DFT results

Compound & Symmetry & Case & Method & Remark & Result \\
\hline
Y$_6$SnAs$_2$Te$_3$ & C2/m, no. 12 & - & r2SCAN+rVV10 & - & density of states at the Fermi level 0.34 per eV per atom \\
Ir2B3 & P63/mmc & - & r²SCAN & metallic, and in good metals electrons carry most of the heat & electronic thermal conductivity at room temperature from the Wiedemann–Franz law (PBEsol+SOC) 13 W/mK; Pugh's ratio B/G 2.71; longitudinal sound velocity 5.74 km s⁻¹; S-wave velocity V$_S$ 2.86 km s⁻¹; average sound velocity 3.20 km s⁻¹; T$_D$ 441 K; κ$_L$,min 1.4 W/mK \\
a-LaO (atomic ratio La:O = 40:60) & - & beryllium-for-lanthanum substitution, mean over sites & HSE06 & this method missed its lab check; a learned potential made the glass; only 1 of 6 sites gave a value & ε$_{vert}$(-1→0) − E$_{VBM}$ -0.18 eV; vertical defect level below E$_c$, charge state -1 to 0 4.81 eV \\
Nb4Al4Si7C14 & P3m1 & dilute Cu solute & r²SCAN & - & Cu solution enthalpy 2.31 eV; enthalpy of dissolution per Cu atom at saturation 2.47 eV; Cu solute misfit volume ΔV -0.7 Å³; excess of the dissolution enthalpy at saturation over its element-referenced value 0.16 eV \\
Ba$_6$Pd$_2$N & P2$_1$/c, no. 14 & - & r²SCAN & - & V/N 37.7 Å3/atom \\
L10 NiPt & P4/mmm, no. 123 & - & PET-OMat-S (machine-learned potential) & - & softest optical mode frequency at q = 0 (negative if unstable) 173.1 cm-1 \\
Mn2VBr6 & C2/m & - & HSE06 & - & computed band gap energy E$_g$ of the free-standing monolayer 3.58 eV \\
La8Rh3IrAu4 & R-3m & - & r²SCAN & - & ε$_1$ at 633 nm -8.5; ε$_2$ at 633 nm 20 \\
Sr$_3$Al$_3$TaSi$_2$O$_{14}$ & P321, no. 150 & at 600 K & r²SCAN & - & percentage ratio of third-order to harmonic forces under classical thermal sampling 20; 4ph percentage of the scattering rate of heat-carrying modes 22; percentage of lattice thermal conductivity from wave-like tunnelling 43 \\
SrAu3Si2 & C2/m & (100) surface, 14.6 Å film & HISS & - & computed band gap 0.00 eV \\
SrMg$_2$Zn$_2$Si$_2$ & R$\bar{3}$m, no. 166 & - & r²SCAN & - & reflectance dip wavelength 650 nm; reflectance at the dip 42 % \\
NiCoSe$_4$ & P2/m, no. 10 & double counting: fixed, bands: r2scan, kelvin: 600 & r2SCAN+DMFT at 600 K with a fixed double counting & - & magnetic-ion character at the poorer band edge in DMFT, set to 0 if gapless or if a wide band determines the gap 0.00 % \\
mullite-type Bi$_2$Al$_4$O$_9$ & - & missing aluminum atom, site 4e at 0 0 0.26 & HSE06 & further charges may be stable & (1+/0) defect level above the top of the valence band 1.16 eV; (1+/0) defect level below the bottom of the conduction band 2.94 eV; (0/1-) defect level above the top of the valence band 1.24 eV; (0/1-) defect level below the bottom of the conduction band 2.85 eV; (1-/2-) defect level above the top of the valence band 1.36 eV; (1-/2-) defect level below the bottom of the conduction band 2.74 eV \\
FePaV$_2$O$_6$ & P1, no. 1 & - & r2SCAN+U & - & electron effective mass m$_e$* at 14° from a 13 m_0 \\
Ba2LaCu2TaO8 & P4/mmm & - & r2SCAN shifted to the HSE06 gap & - & ordinary refractive index at 589 nm 2.49; refractive index n$_c$ at 589 nm 2.10 \\
YBiCl$_6$ & C2, no. 5 & - & HSE06 & - & computed band gap energy E$_g$ of the free-standing monolayer 5.25 eV \\